Computed values

r2SCAN run on RuMnSi2 (P4/mmm) finished: CIE L* = 70, CIELAB red-green coordinate a* = -1, b* (CIELAB color) = -10, C* (CIELAB color) = 10